With r2SCAN, we obtain for Cu2Pd8S in Immm, no. 71 a field gradient Vzz (Cu) of -0.49 ×10²¹ V/m², a field gradient's asymmetry (Cu) of 0.83, a quadrupole coupling size (Cu) of 2.58 MHz, a highest NQR line (Cu) of 1.43 MHz, a field gradient Vzz (S) of 3.11 ×10²¹ V/m² and a field gradient's asymmetry (S) of 0.43. With r2SCAN, we obtain for a V_Se^× center in CuGa2O10Se3 in Pmna, no. 53 (site 4h at 0 0.05 0.62, Se-rich) a unrelaxed formation energy of 7.76 eV and a change of net moment of 2 μB. Calculations on C20H20MnN2O8 in P-1, no. 2 with r2SCAN+rVV10 yield an electrons per atom (filled shells, N 2p) of 3.2, a band centre from the valence band top (filled shells, N 2p) of -5.46 eV, an electrons per atom (filled shells, H 1s) of 0.6, a band centre from the valence band top (filled shells, H 1s) of -7.35 eV, an electrons per atom (filled shells, Mn 3d) of 5.2 and a band centre from the valence band top (filled shells, Mn 3d) of -1.85 eV. Calculations on Sc4NiGa in P21/m with r2SCAN yield a states at the Fermi level of 0.77 per eV per atom. Calculations on Y2NiGe6 in Amm2 with r2SCAN yield a width of hyperbolic range of 0.00 eV and a mean interband ε2 from 800 to 2500 nm of 39. With HSE06, we obtain for diffusion of interstitial lithium in fluorite-type calcium fluoride (q=+1) (remark: this method missed its lab check) a migration barrier (in all three dimensions) of 1.11 eV. With r2SCAN, we obtain for CuAl in Cmcm a resistivity at 300 K of 5.2 μΩ cm. As measured, CuAl (body-centered orthorhombic) has a resistivity of 11.4 μΩ cm. Calculations on Rb2TbYO4 in P-3m1 with r2SCAN yield a formation energy of -2.95 eV per atom. Calculations on electrons in the conduction band of MgSrBaP2 in Cmc21, no. 36 with r2SCAN+SOC yield a Seebeck coefficient at 300 K (doping 1e+18 per cm³) of -402 μV/K, a Seebeck coefficient at 300 K (doping 1e+19 per cm³) of -212 μV/K, a Seebeck coefficient at 300 K (doping 1e+20 per cm³) of -70 μV/K and a Seebeck coefficient at 300 K (doping 1e+21 per cm³) of -33 μV/K. Calculations on Ti2PtPdGa2 in P-6m2 (at 12 GPa) with r2SCAN yield a lowest optical phonon at the zone centre (negative if imaginary) of 80.60 cm⁻¹. Calculations on Sr2Pt4GeSi3 in P-4m2 with r2SCAN (remark: metallic, and in good metals electrons carry most of the heat) yield a bulk over shear modulus of 3.00, a longitudinal sound speed of 4.26 km/s, a transverse sound speed of 2.05 km/s, a mean sound speed of 2.30 km/s, a Debye temperature of 258 K and a minimum lattice thermal conductivity of 0.66 W/(m K). Calculations on TaSiC2 in Pmm2, no. 25 with MS2 yield a formation energy of 0.52 eV per atom. Calculations on bcc Li(110)/C15 LuIr2(110) with r2SCAN+rVV10 yield a work of separation of 2.77 J/m², a shortest distance across of 2.42 Å and a contact potential of -1.50 eV. With r2SCAN+U shifted to the HSE06 gap, we obtain for MoPb2KF8 in P2/m, no. 10 an onset of direct absorption at 1 per μm of 3.95 eV, a theoretical onset above band gap of 0.46 eV, an onset of direct absorption at 10 per μm of 5.42 eV, a direct absorption at 589 nm of 0.00 per μm and an efficiency of an ideal solar cell 0.5 μm thick by direct absorption of 0.2 %. With r2SCAN, we obtain for Al4AuCu3Y2 in P-4m2, no. 115 an interband ε2 (3 eV) of 10 and an interband ε2 (5 eV) of 8.2. Calculations on a V_Si^× center in Ga2Mn2Si in P-3m1, no. 164 (Si-rich) with r2SCAN yield a unrelaxed formation energy of 1.95 eV. With r2SCAN, we obtain for SrPd4Si in Pmma a field gradient Vzz (Sr) of -3.54 ×10²¹ V/m², a field gradient's asymmetry (Sr) of 0.29, a quadrupole coupling size (Sr) of 26.1 MHz, a highest NQR line (Sr) of 4.32 MHz, a field gradient Vzz (Si) of -1.68 ×10²¹ V/m² and a field gradient's asymmetry (Si) of 0.15. With r2SCAN, we obtain for AlZn6AuBa2 in C2/m, no. 12 a field gradient Vzz (Ba) of -5.44 ×10²¹ V/m², a field gradient's asymmetry (Ba) of 0.32, a quadrupole coupling size (Ba) of 31.1 MHz, a highest NQR line (Ba) of 15.8 MHz, a field gradient Vzz (Al) of 0.73 ×10²¹ V/m² and a field gradient's asymmetry (Al) of 0.02. With r2SCAN+rVV10, we obtain for Ta-Hf-Si-O glass (cation ratio Ta:Hf:Si = 48:40:12) (remark: a learned potential made the glass; this method failed its lab check; its conductivities tend to be low) a Allen-Feldman thermal conductivity (100 K) of 0.339 W/(m K), a Allen-Feldman thermal conductivity (150 K) of 0.456 W/(m K), a Allen-Feldman thermal conductivity (200 K) of 0.544 W/(m K), a Allen-Feldman thermal conductivity (250 K) of 0.610 W/(m K), a Allen-Feldman thermal conductivity (400 K) of 0.726 W/(m K) and a Allen-Feldman thermal conductivity (500 K) of 0.765 W/(m K). With r2SCAN+rVV10, we obtain for La3AsSe6 in Cmc21 an electron mass (along a) of 0.80 m_e, an electron mass (along b) of 1.6 m_e and an electron mass (along c) of 3.1 m_e. With r2SCAN, we obtain for InMg2 in P-62m, no. 189 a superconducting temperature at other mu star (0.10) of 0.48 K and a superconducting temperature at other mu star (0.16) of 0.00 K. Calculations on hexagonal yttrium trihydride in P-3c1, no. 165 with r2SCAN (remark: has imaginary modes; may be too low, without LO-TO splitting) yield a highest phonon frequency of 1414 cm-1. Calculations on CdK2GeO4 in I-4, no. 82 with r2SCAN yield a lowest optical phonon at the zone centre (negative if imaginary) of 78.69 cm⁻¹, a mean electronic relative permittivity of 3.029, a long-wavelength refractive index (mean over directions) of 1.740 and a birefringence (extraordinary less ordinary index) of -0.036. Calculations on Rb2CsP in Fm-3m, no. 225 with PET-OMat-S (machine-learned potential) yield a bulk modulus of 13 GPa.